Sc2AlN3 [C2/c, #15] was studied in DFT (r2SCAN), where its V/N equals 10.4 Å³ per atom.
Within hybrid DFT (HSE06), Ba2MnTiO6 [R-3m, #166] is found to have a largest absolute integrated magnetization in any Mn atomic sphere of 2.67 Bohr magnetons.
Within TM, Mn2InTaO6 [R3, #146] is found to have a maximum local spin moment of 4.401 Bohr magnetons.
CaGa2As2 [R-3m, #166] was studied in HSE06+SOC, where its thermoelectric power of the undoped crystal at 300 K with density-of-states scattering equals 555 μV K⁻¹, its thermoelectric power of the undoped crystal at 600 K with density-of-states scattering equals 286 μV K⁻¹ and its thermoelectric power of the undoped crystal at 900 K with density-of-states scattering equals 203 μV K⁻¹.
Sr2MnAlO5 [Ima2] (at 600 K) was studied in r2SCAN+U, where its median mean free path (MFP) of heat-conducting phonons equals 1.7 nm, its thermal-conductivity-weighted median phonon group velocity equals 3.1 km s⁻¹ and its median lifetime of the phonons responsible for heat conduction equals 0.81 ps.
Within DFT (r2SCAN), SrRh2Zn3 [P6/mmm, #191] is found to have an average Bader volume of Sr of 18.6 Å3, an average Bader volume of Rh of 20.4 Å3 and an average Bader volume of Zn of 15.8 Å3.
Ce4OS4Cl2 [Cmc21] was studied in DFT (r2SCAN), where its average Bader volume of Ce equals 19.5 Å3, its average Bader volume of O equals 13.0 Å3, its average Bader volume of S equals 27.8 Å3 and its average Bader volume of Cl equals 28.4 Å3.
Ba2SrRuO6 [I4/m, #87] was studied in DFT (r2SCAN), where its phonon band center equals 270 1/cm, its Debye temperature from the mean phonon frequency equals 517 K, its maximum phonon gap equals 71 1/cm, its ZPE equals 50.1 meV per atom and its isochoric specific heat capacity (298 K) equals 0.375 J/(g K).